DFT results

| compound | space group | functional | plasma frequency [eV] | rms Fermi velocity [×10⁵ m/s] | resistivity times mean free path [×10⁻¹⁶ Ω m²] | lowest plasma frequency [eV] | highest plasma frequency [eV] | resistivity times mean free path along best axis [×10⁻¹⁶ Ω m²] |
|---|---|---|---|---|---|---|---|---|
| CoSbTe | P2/m | DFT-r2SCAN | 2.90 | 5.54 | 34.2 | 1.67 | 3.76 | 21.2 |
| YSc2Mg2 | Cmcm | DFT-r2SCAN | 2.67 | 2.64 | 20.1 | 1.64 | 3.07 | 15.3 |
| CaNi₄Ge₂ | #136 | DFT-r2SCAN | 3.48 | 3.35 | 15.4 | 2.67 | 4.69 | 9.17 |
| HfZrIr₆ | #123 | DFT-r2SCAN | 5.85 | 5.61 | 8.76 | 5.78 | 6.00 | 8.41 |
| K₃ScOs₂O₉ | #164 | DFT-r2SCAN | 2.89 | 3.80 | 22.8 | 1.36 | 3.41 | 16.4 |
| ThPu₂C₂ | #166 | DFT-r2SCAN | 1.29 | 0.94 | 31.9 | 0.26 | 1.57 | 21.8 |
| In5Sn | C2/m | DFT-r2SCAN | 8.81 | 13.8 | 9.04 | 8.29 | 9.41 | 7.92 |
| Co₃RhPd | #63 | DFT-r2SCAN | 4.62 | 3.62 | 11.3 | 4.19 | 5.19 | 8.83 |